Simulation summary

1. fcc Ni (100)/monoclinic HfZrO4 (001) [ferroelectric hafnia (100)] junction: r²SCAN+rVV10 (remark: this method failed a lab check: work of separation) W_sep 2.01 J/m^2
2. cubic TiW (111) [bcc (111)]/orthorhombic TiGe2 (010) junction: r²SCAN+rVV10 W_sep 3.62 J/m^2, minimum interfacial distance 2.53 Å, contact potential difference Φ(film) − Φ(substrate) -1.37 eV
3. CsCl-type YAg (110)/cubic LaH2 (111) junction: r²SCAN+rVV10 W_sep 1.53 J/m^2, minimum interfacial distance 2.24 Å, contact potential difference Φ(film) − Φ(substrate) 0.905 eV
4. monoclinic Ta2O5 (100)/HfO2 (011) (Pbca) junction: r²SCAN+rVV10 W_sep 1.97 J/m^2, minimum interfacial distance 2.02 Å, interface dipole potential 0.95 eV